Calculated properties

ZnInAsTe (space group R3m) by r2SCAN with spin–orbit coupling (remark: The undoped crystal's own electrons and holes change the coefficient by 10 μV/K or more up to 10¹⁸ per cm³ at 600 K and up to 10¹⁹ at 900 K, and the second set's often at heavier doping and lower temperature too. Those values hang on the gap, and on giving electrons and holes the same relaxation time. r2SCAN usually makes a gap too narrow. HSE06 gives these bands a gap of 0.81 eV) -> intrinsic Seebeck coefficient along the a axis at 300 K -668 uV/K, intrinsic Seebeck coefficient along the a axis at 600 K -330 uV/K, intrinsic Seebeck coefficient along the a axis at 900 K -220 uV/K, undoped c-axis Seebeck coefficient at 300 K -611 uV/K, undoped c-axis Seebeck coefficient at 600 K -276 uV/K, undoped c-axis Seebeck coefficient at 900 K -162 uV/K
o-HfO2 (space group Pca21), defect pair of Sc substituting for Hf and Ta substituting for Hf by r2SCAN (remark: some electrons of Sc_Hf–Ta_Hf(-4) may be the host's own; some electrons of Sc_Hf–Ta_Hf(-5) may be the host's own; Sc_Hf–Ta_Hf(-5) may not be converged) -> (4-/5-) thermodynamic transition level above the valence band edge 4.87 eV